DFT results

r2SCAN+D3 run on amorphous As46Si10Se22.4S21.6 (remark: a learned potential made the glass) finished: formation energy per atom (ΔE_f) = -0.139 eV per atom
r2SCAN+D3 run on amorphous Ge34Sb19As7Se40 (remark: a learned potential made the glass) finished: formation energy per atom (ΔE_f) = -0.059 eV per atom
r2SCAN+D3 run on As₂₄Ge₂₉S₁₂.₂Se₃₄.₈ glass (remark: a learned potential made the glass) finished: formation energy per atom (ΔE_f) = -0.102 eV per atom
r²SCAN run on amorphous Si80Al20 oxynitride with 20% N (remark: a learned potential made the glass) finished: formation energy per atom (ΔE_f) = -2.491 eV per atom
r²SCAN run on Si₀.₄₇La₀.₄₄Mg₀.₀₉OxNy glass (N/(N+O) = 0.18) (remark: a learned potential made the glass) finished: formation energy per atom (ΔE_f) = -2.943 eV per atom
r2SCAN+D3 run on amorphous Sb24Si16Se34.2Te25.8 (remark: a learned potential made the glass) finished: formation energy per atom (ΔE_f) = -0.167 eV per atom
r2SCAN+D3 run on amorphous Sb24.5As24Ge11.5Se40 (remark: a learned potential made the glass) finished: formation energy per atom (ΔE_f) = -0.0581 eV per atom
r²SCAN run on amorphous Al40Y37Si23 oxide (remark: a learned potential made the glass) finished: formation energy per atom (ΔE_f) = -3.345 eV per atom
r²SCAN run on Si₀.₅₁Ta₀.₃₂Al₀.₁₇OxNy glass (N/(N+O) = 0.35) (remark: a learned potential made the glass) finished: formation energy per atom (ΔE_f) = -2.187 eV per atom
r2SCAN+D3 run on amorphous As27Ga8Se65 (remark: a learned potential made the glass) finished: formation energy per atom (ΔE_f) = -0.119 eV per atom